Computed values

Mg3In4Sn2 in C2/c, #15 by DFT-r2SCAN -> cell volume V (36 atoms) 878.8 Å³
ordered Sb2S1.5Se1.5 in P21/m, #11 by PBE+D3(BJ) -> cell volume V (20 atoms) 498.9 Å³, volume per atom 24.95 Å³
NaCeSiS4 in P21/m by DFT-r2SCAN -> cell volume V 331.1 Å³, number of atoms in the cell 14
dizirconium carbide in R-3m, #166 by vdW-DF-cx -> cell volume V (hexagonal axes, 9 atoms) 151.6 Å³
ordered Al0.5In0.5N in P-4m2, #115 by PBE+D2 -> cell volume V (4 atoms) 51.91 Å³
CaCu2SiSe4 in I-42m, #121 by DFT-PBEsol -> cell volume V 360.8 Å³, number of atoms in the cell 16, volume per atom 22.55 Å³
SrLa2Pt9 in R-3m by DFT-r2SCAN -> cell volume V (hexagonal axes) 697.0 Å³, number of formula units Z 3
Zr3Ni2AuAl3 in P-62m by DFT-r2SCAN -> cell volume V (9 atoms) 151.3 Å³
K2Sb2SSe3 in P1 by GAM -> cell volume V 284.6 Å³, number of formula units Z 1, volume per atom 35.57 Å³
VTiWSi6 in P2, #3 by DFT-PBEsol -> cell volume V 118.5 Å³, number of formula units Z 1, volume per atom 13.17 Å³
Zr4CoGa12 in Im-3m, #229 by DFT-r2SCAN -> cell volume V (34 atoms) 560.7 Å³
Mo2TiSe3Te3 in P3m1, #156 by rev-vdW-DF2 -> cell volume V 206.5 Å³, number of atoms in the cell 9, volume per atom 22.94 Å³
ErTa7O19 in P-6c2, #188 by DFT-r2SCAN -> cell volume V 662.6 Å³, number of atoms in the cell 54
LiRu3O8 in P21/c, #14 by DFT-r2SCAN -> cell volume V 253.0 Å³, number of formula units Z 2
SrNiSi in P4/nmm, #129 by DFT-HSE06 -> cell volume V (Z = 2) 141.1 Å³, volume per atom 23.52 Å³
Cs5CoCl6F2 in P4/mmm by DFT-r2SCAN -> cell volume V 408.1 Å³, number of atoms in the cell 14, volume per atom 29.15 Å³